Calculated properties

trigonal Nb₆C (P3̄1m, No. 162), lattice fixed to that of Zr₆C
functional: PBEsol+DMFT
Sommerfeld coefficient γ: 22.351 mJ/(mol K²)